With r²SCAN, we obtain for the (10-10) surface of V5P3 (P63/mcm) a surface energy of 1.74 J/m².
Calculations on AgPbSbS3 (P2_1/c) with r²SCAN+rVV10 yield a shear modulus of 15 GPa and a Young's modulus of 40 GPa.
Calculations on Nb3CoAl3Ge2 (P-62m) with r²SCAN yield an interband ε2 (3 eV) of 15 and an interband ε2 (5 eV) of 14.
Calculations on electrons in HfGeTe (P4/nmm) with HSE06 + SOC yield a Seebeck coefficient at 300 K (doping 1e+21 per cm³) of 2 μV/K.
Calculations on In3GaAl2As6 (P3m1) with r²SCAN yield a calculated smallest direct gap of 0.422 eV.
With r²SCAN+U, we obtain for InVF6 (R-3) an electrons per atom (filled shells, In 5s) of 0.4, a band centre from the valence band top (filled shells, In 5s) of -7.52 eV, an electrons per atom (filled shells, In 5p) of 0.5, a band centre from the valence band top (filled shells, In 5p) of -5.81 eV, an electrons per atom (filled shells, V 3d) of 2.9 and a band centre from the valence band top (filled shells, V 3d) of -2.25 eV.
Calculations on Zn2GeSiP4 (I-4) (at T = 600 K) with r²SCAN yield a median free path (heat carriers) of 270 nm, a median speed (heat carriers) of 3.4 km/s and a median lifetime (heat carriers) of 65 ps.
With rev-vdW-DF2, we obtain for SnSeTe (P-3m1) (lattice parameters set to TiSeTe values) (remark: without LO-TO splitting) a highest zone-center phonon frequency of 231 cm⁻¹.
With r²SCAN, we obtain for Sr5PtAu (P2_1/m) a shear modulus of 10.0 GPa, a Young's modulus of 25.7 GPa, a Poisson ratio of 0.29, a density of 5.04 g/cm³, a hydrostatic bulk modulus of 19.6 GPa and a universal anisotropy index of 1.2.
Calculations on Zn on Al's site next to a vacancy of Al in alpha-Al2O3 (R-3c) with HSE (remark: Zn_Al–v_Al(+2) can rearrange into a lower defect; Zn_Al–v_Al can rearrange into a lower defect; v_Al(+3) can rearrange into a lower defect; the host may rearrange around v_Al(+3); v_Al can rearrange into a lower defect) yield a binding energy (positive if they attract) (Fermi level at the valence band's top) of -0.49 eV.
With r²SCAN, we obtain for KAgPO4 (Pna2_1) a field gradient Vzz (K) of 1.95 ×10²¹ V/m², a field gradient's asymmetry (K) of 0.56, a quadrupole coupling size (K) of 2.84 MHz, a highest NQR line (K) of 1.49 MHz, a field gradient Vzz (Ag) of 6.58 ×10²¹ V/m² and a field gradient's asymmetry (Ag) of 0.66.
With r²SCAN, we obtain for NaTmGeO4 (Pnma) a static dielectric constant of 8.2.
With LDA, we obtain for cubic Mn2RuSn (F-43m) ((111) in-plane biaxial strain of -1.5%, no out-of-plane cell relaxation) a density of states within about 0.2 eV of the Fermi level of 1.888 states/eV per atom, a mean Fermi velocity of 1.263 10⁵ m/s, a spin polarisation near the Fermi level of -7.78 % and a largest spin moment on one atom of 2.845 μB.
Calculations on O on N's site in Ba3P6O6N8 (P-3) (site 6g at 0.02 0.33 0.4) with HSE yield a transition level above valence band (+1/-1) of 3.44 eV and a transition level below conduction band (+1/-1) of 2.58 eV.
Calculations on LiMgAsO4(101) (Pnma) (a half-occupied layer of Li termination above 2 O, from the bulk band edges) with r²SCAN yield a surface ionization energy of 6.54 eV.
Calculations on the (110) surface of WCo2Al (P4/mmm) (7.6 Å film) with r²SCAN+rVV10 yield a work function of 4.87 eV.
Calculations on SrAg2Sb2 (P4/nmm) with HSE yield a calculated band gap with spin-orbit coupling of 0.00 eV.
Calculations on Ca3Ag3Sb2As (P-62m) with r²SCAN yield a mean Bader charge (Ca) of 1.41 e, a mean Bader charge (Ag) of -0.18 e, a mean Bader charge (Sb) of -1.30 e and a mean Bader charge (As) of -1.08 e.
With r²SCAN+U, we obtain for MgZnMn2O6 (R3) a shear modulus of 85.5 GPa, a Young's modulus of 222 GPa, a Poisson ratio of 0.30, a density of 5.05 g/cm³, a hydrostatic bulk modulus of 183 GPa and a universal anisotropy index of 0.43.
Calculations on WCr2(10-10) (P6_3/mmc) (12.4-Å-thick slab) with HSE yield a calculated band gap of 0.00 eV.
With r²SCAN, we obtain for La27Ir17Zn (P1) a volume of 26.9 Å³ per atom.
With r²SCAN, we obtain for Ti3P(211) (P4_2/n) a work function of 3.99 eV.
With r²SCAN, against HSE06's band edges, we obtain for a Sn dopant on an As site (SnAs) in MgAs2 (I4_122) a defect's donor level, below the conduction-band bottom of 1.10 eV, a defect's acceptor level, above the valence-band top of 0.75 eV, a defect's deepest level, from the nearer band edge of 0.74 eV, a peak of the defect's emission of 0.54 eV and a defect's classical barrier to capture of 0.34 eV.
Calculations on BiTeCl on WSi2N4 with r²SCAN+rVV10 (remark: unreliable, as it has next to no gap) yield a binding energy of 13.7 meV/Å², a spacing of 3.22 Å and an interface dipole of 0.0621 eV.